## Al1 Bi2 In1 Se6 [Cm, No. 8]
optB86b-vdW results
unit cell volume: 572.8 Å³
number of atoms in the cell: 20
volume per atom: 28.64 Å³

## As1 Ga2 N1 [R3m, No. 160]
MACE-MPA-0 (machine-learned potential) results
unit cell volume (hexagonal axes): 208.1 Å³
number of formula units Z: 3

## Al1 Mo1 Ni6 [P4/mmm, No. 123]
HISS results
conventional cell volume: 88.32 Å³
number of formula units Z: 1

## Ag1 Cd2 Ga1 Te4 [Pm, No. 6]
r²SCAN results
unit cell volume (8 atoms): 266.7 Å³

## O7 Re1 V1 Zn1 [P3̄, No. 147]
r²SCAN+rVV10 results
unit-cell volume (Z = 2): 247.6 Å³
volume per atom: 12.38 Å³

## Zr6Ti4CuAg [I4/mmm]
HSE results
cell volume: 477.4 Å³
number of atoms in the cell: 24
volume per atom: 19.89 Å³

## Ca7 Cd3 N2 [Cmmm, No. 65]
r²SCAN results
unit cell volume (Z = 2): 591.8 Å³

## Nb1 O8 Ta1 W2 [Cmm2, No. 35]
GGA-PBEsol results
conventional cell volume: 273.8 Å³
number of formula units Z: 2

## Ga1 Mn1 O3 [Ibca, No. 73]
HSE results
unit cell volume (80 atoms): 813.6 Å³

## Fe2CoGe [F-43m]
MACE-MPA-0 (machine-learned potential) results
volume of the unit cell (Z = 4): 189.5 Å³

## Li1 N5 Zr4 [I4/m, No. 87]
r²SCAN results
volume of the unit cell: 233.6 Å³
number of atoms in the cell: 20

## Ni4 Pt7 [P1̄, No. 2]
r²SCAN results
unit cell volume: 153.0 Å³
number of formula units Z: 1

## Cl3 Sn1 [R3̄, No. 148]
r²SCAN+rVV10 results
volume of the conventional unit cell (hexagonal axes, 24 atoms): 641.3 Å³
volume per atom: 26.72 Å³

## Cd4 Se7 Sn4 Te1 [Pmm2, No. 25]
PET-OMat-S (machine-learned potential) results
conventional cell volume: 517.4 Å³
number of formula units Z: 1
volume per atom: 32.34 Å³

## Mg1 Pb1 S3 Se1 Sn2 [Cm, No. 8]
PET-OMat-S (machine-learned potential) results
unit cell volume (16 atoms): 401.2 Å³

## Pr1 Pt5 [Cmmm, No. 65]
r²SCAN results
unit-cell volume (Z = 2): 221.8 Å³
volume per atom: 18.48 Å³